Computed values

## amorphous Sm0.9Al0.1O1.5 in contact with GaN
dielectric-dependent PBE0 results
remark: a learned potential made the glass; 4f levels left out
calculated Eg (insulator): 5.336 eV

## amorphous Si0.8La0.2O1.63N0.18 in contact with GaN
dielectric-dependent PBE0 results
remark: a learned potential made the glass
calculated Eg (insulator): 7.478 eV

## amorphous Hf0.8Al0.2O1.9 on Si
dielectric-dependent PBE0 results
remark: a learned potential made the glass; this method failed its lab check
calculated Eg (insulator): 6.390 eV

## amorphous P0.6Ga0.4O2.1 on 4H-SiC
dielectric-dependent PBE0 results
remark: a learned potential made the glass
calculated Eg (insulator): 8.310 eV

## amorphous La0.8Si0.2O0.97N0.42 in contact with MoS2 monolayer
dielectric-dependent PBE0 results
remark: a learned potential made the glass; this method failed its lab check
calculated Eg (insulator): 3.723 eV